Computed values

monoclinic CeFe4Pd11 in C2/m, #12 was studied in DFT-PBE, where its volume of the conventional unit cell (32 atoms) equals 492.2 Å³.
Within DFT-r2SCAN, Sr2Mg2SiGe in Ima2 is found to have a volume of the conventional unit cell of 1248 Å³ and a number of formula units Z of 8.
orthorhombic Lu2ScTcC4 in Immm, #71 was studied in DFT-r2SCAN, where its volume of the conventional unit cell equals 200.0 Å³ and its number of formula units Z equals 2.
rhombohedral RhBO3 in R-3c, #167 was studied in r²SCAN+rVV10, where its volume of the conventional unit cell (hexagonal axes, 30 atoms) equals 267.9 Å³.